Computed values

compound, symmetry, functional, work of adhesion W_ad on Ag(001) (r2SCAN) [J m⁻²], r2SCAN interface energy with Ag(001) [J m⁻²], W_ad/W_coh with Ag(001) (r2SCAN)
cubic ScF₃, Pm3̄m, r2SCAN meta-GGA, 0.12, 1.54, 0.06